crystal; symmetry; case; method; calculated band gap [eV]; measured
LuTlS2; R-3m, no. 166; -; r2SCAN; 1.44; -
CsSnF2Br; Cm; (010) surface, 3.6 Å film; HSE12s; 3.94; -
CeCs2Br6; P-3m1, no. 164; same cell size and shape as Cs2CeCl6; r²SCAN+rVV10; 1.48; -
HgRh2Ca2; Immm, no. 71; -; HISS; 0.00; -
In4MnLiS8; Cm, no. 8; -; HSE06; 0.67; -
Pb5Sb2OTe; P4/mmm, no. 123; -; r²SCAN+rVV10; 0.00; -
NiSr2BaO4; C2/c, no. 15; -; HSE06; 3.27; -
CdBaSiSe4; Ama2, no. 40; -; r²SCAN+rVV10; 2.52; -
C7H13Cl2N3OPt; P-1, no. 2; -; r²SCAN+rVV10; 3.20; -
Sn3NaK3Se8; P4/nbm, no. 125; -; HSE06; 2.40; Sn3NaK3Se8 (tetragonal): band gap = 2.2 eV
α-V2O5; Pmmn, no. 59; under biaxial strain of -3% in the (100) plane; r²SCAN+rVV10; 1.87; unstrained V2O5 (Pmmn): band gap = 2.24 eV (single crystal)
BeNaSb; P63/mmc, no. 194; -; r²SCAN+rVV10; 1.19; -